DFT results

- VWO4 (space group P-1): r2SCAN+U rms vibrational amplitude of vanadium along a single axis at T = 0 K 0.037 Å, rms vibrational amplitude of tungsten along a single axis at T = 0 K 0.026 Å, rms vibrational amplitude of oxygen along a single axis at T = 0 K 0.053 Å
- ZnO (zinc monoxide) (space group R3m): r2SCAN rms vibrational amplitude of zinc along a single axis at T = 0 K 0.043 Å, rms vibrational amplitude of oxygen along a single axis at T = 0 K 0.054 Å
- Rb3TaS4 (space group Pnma): r2SCAN+rVV10 rms vibrational amplitude of rubidium along a single axis at T = 0 K 0.057 Å, rms vibrational amplitude of tantalum along a single axis at T = 0 K 0.037 Å, rms vibrational amplitude of sulfur along a single axis at T = 0 K 0.063 Å
- NiRhF6 (space group R-3): r2SCAN+U rms vibrational amplitude of nickel along a single axis at T = 0 K 0.041 Å, rms vibrational amplitude of rhodium along a single axis at T = 0 K 0.033 Å, rms vibrational amplitude of fluorine along a single axis at T = 0 K 0.061 Å
- 2H-silver gallate: r2SCAN rms vibrational amplitude of silver along a single axis at T = 0 K 0.039 Å, rms vibrational amplitude of gallium along a single axis at T = 0 K 0.036 Å, rms vibrational amplitude of oxygen along a single axis at T = 0 K 0.051 Å
- Gd3CdAlS7 (space group P6_3): r2SCAN rms vibrational amplitude of gadolinium along a single axis at T = 0 K 0.037 Å, rms vibrational amplitude of cadmium along a single axis at T = 0 K 0.041 Å, rms vibrational amplitude of aluminum along a single axis at T = 0 K 0.051 Å, rms vibrational amplitude of sulfur along a single axis at T = 0 K 0.052 Å
- ordered Hf0.5Ti0.5S2 (space group C2/m): r2SCAN+rVV10 rms vibrational amplitude of hafnium along a single axis at T = 0 K 0.035 Å, rms vibrational amplitude of titanium along a single axis at T = 0 K 0.053 Å, rms vibrational amplitude of sulfur along a single axis at T = 0 K 0.049 Å
- kappa-aluminum(III) oxide: r2SCAN rms vibrational amplitude of aluminum along a single axis at T = 0 K 0.042 Å, rms vibrational amplitude of oxygen along a single axis at T = 0 K 0.049 Å
- spinel dicobalt silicate: r2SCAN+U rms vibrational amplitude of cobalt along a single axis at T = 0 K 0.039 Å, rms vibrational amplitude of silicon along a single axis at T = 0 K 0.039 Å, rms vibrational amplitude of oxygen along a single axis at T = 0 K 0.051 Å
- TlBi3F10 (space group Fm-3m): r2SCAN rms vibrational amplitude of thallium along a single axis at T = 0 K 0.048 Å, rms vibrational amplitude of bismuth along a single axis at T = 0 K 0.031 Å, rms vibrational amplitude of fluorine along a single axis at T = 0 K 0.071 Å
- CaCo2F6 (space group P-31m): r2SCAN+U rms vibrational amplitude of calcium along a single axis at T = 0 K 0.048 Å, rms vibrational amplitude of cobalt along a single axis at T = 0 K 0.043 Å, rms vibrational amplitude of fluorine along a single axis at T = 0 K 0.065 Å
- HfCuSiAs (space group P4/nmm): r2SCAN rms vibrational amplitude of hafnium along a single axis at T = 0 K 0.029 Å, rms vibrational amplitude of copper along a single axis at T = 0 K 0.046 Å, rms vibrational amplitude of silicon along a single axis at T = 0 K 0.047 Å, rms vibrational amplitude of arsenic along a single axis at T = 0 K 0.037 Å